Hf3 S4 Se4 W1 (R3m)
functional: r²SCAN
cell volume (hexagonal axes): 829.9 Å³
number of formula units Z: 3
volume per atom: 23.05 Å³

Ag1 Ni3 Sn3 (Cm)
functional: r²SCAN
cell volume: 240.3 Å³
number of formula units Z: 2

B3 Co10 Ru1 (Fm-3m)
functional: r²SCAN
cell volume: 1114 Å³
number of atoms in the cell: 112

Hf3 In3 Pd2 (P-62m)
functional: SevenNet-0 (machine-learned potential)
cell volume: 162.8 Å³
number of formula units Z: 1
volume per atom: 20.35 Å³